{"formula": "trigonal Mo₃TaN₄", "sg": "P3̄m1, No. 164", "xc": "MACE-MPA-0 (machine-learned potential)", "unit cell volume (Z = 1) [Å³]": 81.63}
{"formula": "monoclinic Cd₅B₃O₉Cl", "sg": "Cm, No. 8", "xc": "r2SCAN meta-GGA", "unit cell volume [Å³]": 454.0, "number of formula units Z": 2, "volume per atom [Å³]": 12.61}
{"formula": "CoSBr", "sg": "Pmmn", "xc": "DFT-LDA", "unit cell volume (6 atoms) [Å³]": 110.8}
{"formula": "tetragonal PdMn", "sg": "P4/mmm, No. 123", "xc": "r2SCAN meta-GGA", "unit-cell volume (Z = 4) [Å³]": 118.8}
{"formula": "orthorhombic HfBa₃F₁₀", "sg": "Pmmm, No. 47", "xc": "DFT (PBE)", "unit cell volume (Z = 1) [Å³]": 223.8}
{"formula": "sulvanite-type TaCu₃S₄", "sg": "P4̄3m, No. 215", "xc": "DFT (PBE)", "unit-cell volume [Å³]": 171.8, "number of atoms in the cell": 8}
{"formula": "monoclinic Pd₈Ge₂Se", "sg": "C2/m, No. 12", "xc": "r2SCAN meta-GGA", "conventional cell volume (Z = 2) [Å³]": 340.3}
{"formula": "triclinic C₁₀H₈ClN₃O₂", "sg": "P1̄, No. 2", "xc": "r2SCAN+rVV10", "cell volume V (48 atoms) [Å³]": 510.2}